With rev-vdW-DF2, we obtain for tetragonal SrO$_3$ (space group P-42$_1$m) a cell volume of 99.68 Å³ and a number of formula units Z of 2. With HISS, we obtain for Al5P4Sb (space group R3m) a cell volume V (hexagonal axes) of 656.3 Å³, a number of atoms in the cell of 30 and a volume per atom of 21.88 Å³. Calculations on orthorhombic Rb$_2$Np$_2$S$_5$ (space group Cmce) with r2SCAN+rVV10 yield a cell volume of 925.9 Å³, a number of atoms in the cell of 36 and a volume per atom of 25.72 Å³. Calculations on KCuZrTe3 (space group P21/m) with r2SCAN+rVV10 yield a cell volume V (Z = 2) of 357.1 Å³. Calculations on cubic ScPtZnGa (space group F-43m) with r2SCAN yield a unit-cell volume of 254.9 Å³ and a number of atoms in the cell of 16. With PBE, we obtain for orthorhombic V$_2$HfMoO$_8$ (space group Cmmm) a unit-cell volume (Z = 2) of 266.4 Å³. With LDA, we obtain for BaMg2P2 (space group P-3m1) a unit cell volume of 119.6 Å³ and a number of formula units Z of 1. With PET-OMat-S (machine-learned potential), we obtain for hexagonal Mn$_2$AuNiSb$_2$ (space group P-62m) a unit cell volume (18 atoms) of 336.8 Å³. With r2SCAN, we obtain for orthorhombic LaAuCuPt (space group Cmc2$_1$) a unit cell volume (16 atoms) of 322.3 Å³. With r2SCAN+rVV10, we obtain for triclinic Au$_3$IrOF$_4$ (space group P-1) a unit cell volume (18 atoms) of 261.4 Å³ and a volume per atom of 14.52 Å³. Calculations on orthorhombic AgCu$_3$Al$_4$ (space group Cmmm) with HSE06 yield a cell volume V (Z = 2) of 229.8 Å³. With PET-MAD-S 1.6 (machine-learned potential), we obtain for monoclinic ordered Mg$_{0.5}$Hg$_{0.5}$SnTe$_2$ (space group P2/m) a cell volume of 239.8 Å³ and a number of atoms in the cell of 8. With LAK, we obtain for orthorhombic PbAu$_2$SiSe$_4$ (space group I222) a unit-cell volume of 469.0 Å³ and a number of formula units Z of 2. Calculations on tetragonal Sc$_3$Au$_2$Zn (space group P4/mmm) with r2SCAN yield a cell volume (Z = 1) of 114.3 Å³. Calculations on zabuyelite (Li2CO3) (space group C2/c) with r2SCAN0 yield a conventional cell volume of 227.0 Å³ and a number of formula units Z of 4. Calculations on ZrTi3Si3Ge (space group Pm) with PBEsol yield a unit-cell volume of 124.2 Å³, a number of atoms in the cell of 8 and a volume per atom of 15.53 Å³. Calculations on tetragonal yttrium tantalate (space group P-4m2) with r2SCAN+SOC yield a cell volume (Z = 1) of 68.32 Å³. Calculations on cubic Mn$_2$PdS$_4$ (space group Fd-3m) with r2SCAN yield a conventional cell volume (Z = 8) of 994.0 Å³. With PET-MAD-S 1.6 (machine-learned potential), we obtain for monoclinic GeSi$_3$ (space group C2/m) a unit cell volume of 332.1 Å³, a number of formula units Z of 4 and a volume per atom of 20.76 Å³. Calculations on orthorhombic In$_3$Ga$_3$As$_2$Sb$_4$ (space group C222) with PBEsol yield a cell volume of 558.4 Å³, a number of atoms in the cell of 24 and a volume per atom of 23.27 Å³. Calculations on TaIr2Zn (space group I4/mmm) with r2SCAN yield a volume of the unit cell of 118.6 Å³ and a number of atoms in the cell of 8. Calculations on Ag12Te5S2 (space group P6/mmm) with PBE yield a volume of the unit cell of 440.2 Å³, a number of atoms in the cell of 19 and a volume per atom of 23.17 Å³. Calculations on cubic boron antimonide with revPBE yield a unit cell volume (Z = 4) of 148.0 Å³. With SevenNet-l3i5 (machine-learned potential), we obtain for tetragonal Sc$_2$CdGa$_2$ (space group P4/mbm) a unit cell volume of 200.9 Å³ and a number of atoms in the cell of 10.